With PBEsol, we obtain for M'-type TaDyO4 (remark: not the ground state) a unit cell volume of 146.4 Å³ and a number of atoms in the cell of 12.